DFT results

At the SevenNet-0 (machine-learned potential) level, Hg1 Na2 S2 (I4/mmm, No. 139) shows a minimum optical phonon frequency ω_min at the Γ point (imaginary modes negative) of 35.84 1/cm. At the linear response in PBEsol level, Cd3 Nb1 (Pm-3m, No. 221) shows an electron-phonon interaction constant λ of 0.14.